{"formula": "hexagonal V₄CP₂", "sg": "P6̄2m", "xc": "DFT-PBE", "cell volume (Z = 3) [Å³]": 250.7}
{"formula": "triclinic Tl₂CsSbF₆", "sg": "P1̄", "xc": "r²SCAN+rVV10", "volume of the conventional unit cell (20 atoms) [Å³]": 403.6}
{"formula": "BaRu2Sb2S", "sg": "P4/mmm", "xc": "DFT-PBEsol", "cell volume V [Å³]": 133.4, "number of formula units Z": 1}
{"formula": "alpha-trisilicon tetranitride", "xc": "PET-OMat-S (machine-learned potential)", "unit cell volume [Å³]": 298.7, "number of formula units Z": 4}
{"formula": "1T-tantalum disulphide", "sg": "P3̄m1", "xc": "PBE+D3(BJ)", "cell volume (3 atoms) [Å³]": 55.43}
{"formula": "monoclinic GaAlN₂", "sg": "Cm", "xc": "DFT-PBE", "volume of the unit cell [Å³]": 179.2, "number of formula units Z": 4, "volume per atom [Å³]": 11.20}
{"formula": "monoclinic MoFeSr₄O₈", "sg": "C2/m", "xc": "r²SCAN+U", "volume of the unit cell [Å³]": 390.0, "number of formula units Z": 2}
{"formula": "tetragonal diplatinum silicide", "xc": "DFT-r2SCAN", "volume of the conventional unit cell (Z = 2) [Å³]": 92.65}
{"formula": "rhombohedral In₂Ga₃As₃Bi₂", "sg": "R3m", "xc": "DFT-PBEsol", "unit cell volume (hexagonal axes, 30 atoms) [Å³]": 851.4}
{"formula": "FeOF", "sg": "P42/m", "xc": "PBE+U", "unit-cell volume [Å³]": 135.7, "number of atoms in the cell": 12}
{"formula": "orthorhombic Co₃Li₂B₂", "sg": "Pbam", "xc": "DFT-r2SCAN", "volume of the unit cell (14 atoms) [Å³]": 125.4}
{"formula": "trigonal AlLiRb₂F₆", "sg": "P3̄m1", "xc": "DFT-r2SCAN", "unit-cell volume (10 atoms) [Å³]": 145.8, "volume per atom [Å³]": 14.58}